First-principles data

Within GGA-PBE, monoclinic B4PN3 (#8) is found to have a calculated band gap of 1.29 eV.